With DFT (r2SCAN), we obtain for the (100) facet of tetragonal CaRuAsF (space group P4/nmm, tetragonal) (4.0 Å thick) a surface electron affinity of 3.91 eV.
With hybrid DFT (HSE06), we obtain for the (001) facet of tetragonal CdZnGe2As4 (space group I-4, tetragonal) (a half layer of As termination above ZnGe, from the bulk band edges) a surface electron affinity of 4.62 eV.
With DFT-LDA, we obtain for a (100) film of KLiS (thickness ≈ 13 Å, Cs substituted for the outermost K) an electron affinity of 0.99 eV.
Calculations on the (10-12) surface of AlPO4 (space group P6222) (ending in O over O, from the bulk band edges) with DFT (r2SCAN) yield a surface electron affinity of 3.10 eV.
Calculations on the (010) facet of monoclinic BeCdHgTe3 (space group Cm, monoclinic) (10.9 Å thick) with HISS+SOC yield a surface electron affinity of 3.44 eV.
Calculations on the (100) facet of cubic Sr(NO3)2 (space group Pa-3, cubic) (2 O termination above N, O, Sr, O, N and O, from the bulk band edges) with DFT (r2SCAN) yield a surface electron affinity of 4.24 eV.
With hybrid DFT (HSE06), we obtain for the (120) facet of orthorhombic Ga2GeO4 (space group Ama2, orthorhombic) (a half layer of O termination above O and Ga, from the bulk band edges) a surface electron affinity of 2.65 eV.
Calculations on the (100) facet of monoclinic RbSnCl3 (space group P2_1/m, monoclinic) (16.5 Å thick) with PBEsol+D3 yield a surface electron affinity of 2.42 eV.
Calculations on the (010) facet of monoclinic Fr2Zn2Te3 (space group C2/m, monoclinic) (8.9 Å thick) with mBEEF (remark: doubtful: the cells may differ in a second way, such as a distortion that only some of them made, so their differences needn't come from the stated change) yield a surface electron affinity of 2.54 eV.
With TPSS, we obtain for a sheet of Sn4Ge4Se5Te3 (space group Pm) (2 layers) (remark: doubtful) a surface electron affinity of 3.74 eV.
With r²SCAN+rVV10, we obtain for the (101) facet of orthorhombic BiSbS3 (space group Pnma, orthorhombic) (S termination above S, from the bulk band edges) a surface electron affinity of 4.89 eV.
With hybrid DFT (HSE06), we obtain for the (110) facet of monoclinic Cu2ZnSiSe2S2 (space group C2, monoclinic) (a half layer of Zn termination above Se, from the bulk band edges) a surface electron affinity of 3.51 eV.